Computed values

1. MgMoF8 (space group P-3, No. 147): r2SCAN+rVV10 unit cell volume (70 atoms) 900.2 Å³, volume per atom 12.86 Å³
2. HfTiW2Mo2 (space group Imm2, No. 44): DFT-LDA unit cell volume 202.5 Å³, number of formula units Z 2
3. Co2Mn2W3O13 (space group Cmm2, No. 35): DFT (PBE) unit cell volume 1218 Å³, number of atoms in the cell 40
4. TaNbWRu3 (space group Pm): PET-OMat-S (machine-learned potential) unit cell volume (6 atoms) 94.45 Å³, volume per atom 15.74 Å³
5. C15H12F2O2 (space group P-1, No. 2): r2SCAN+rVV10 unit cell volume 591.5 Å³, number of atoms in the cell 62, volume per atom 9.540 Å³
6. Ge2Sn2S3Se (space group R-3m, No. 166): r2SCAN meta-GGA unit cell volume (hexagonal axes) 542.5 Å³, number of atoms in the cell 24
7. Mn5Fe2 (space group C2/c): r2SCAN meta-GGA unit cell volume (28 atoms) 372.7 Å³
8. tantalum diselenide (TaSe2) (space group C2/m, No. 12): r2SCAN+rVV10 unit cell volume 397.4 Å³, number of formula units Z 6
9. GeO2 (space group Pbcn): r2SCAN meta-GGA unit cell volume (36 atoms) 332.6 Å³
10. BiSeI (space group Pnma): r2SCAN meta-GGA unit cell volume (12 atoms) 420.9 Å³, volume per atom 35.08 Å³
11. Mg3Zn2O5 (space group I4/mmm, No. 139): PET-MAD-S 1.6+D3(BJ) (machine-learned potential) unit cell volume 186.6 Å³, number of formula units Z 2
12. Al4As3N (space group Pm-3m, No. 221): MS-B86bl unit cell volume 129.4 Å³, number of formula units Z 1